DFT results

Task: estimate the HSE result for Lu2Si2O7 [C2/m].
Answer: conventional cell volume 277.6 Å³ and number of formula units Z 2

Q: What does r2SCAN+rVV10 give for Cu4AlP2 [Cm]?
A: The conventional cell volume is 2284 Å³ and the number of atoms in the cell is 154.

Q: What does r²SCAN give for Lu2Cu3Al [P63/mmc]?
A: The conventional cell volume is 198.6 Å³ and the number of atoms in the cell is 12.

Q: What does r²SCAN give for PbYBi3Si3O13 [P63]?
A: The conventional cell volume is 578.3 Å³ and the number of atoms in the cell is 42.

Task: estimate the r²SCAN result for Pt2Si [I4/mmm].
Answer: conventional cell volume 92.64 Å³ and number of formula units Z 2

Task: estimate the r²SCAN result for Co2NiCu6 [P-3m1].
Answer: conventional cell volume 100.7 Å³, number of formula units Z 1 and volume per atom 11.19 Å³

Q: What does r²SCAN give for TaNb2Mn [P4/mmm]?
A: The conventional cell volume is 67.20 Å³ and the number of formula units Z is 1.

Q: What does GFN1-xTB (tight binding) give for Ga4Al3NAs6 [R3m]?
A: The conventional cell volume (hexagonal axes) is 898.9 Å³ and the number of formula units Z is 3.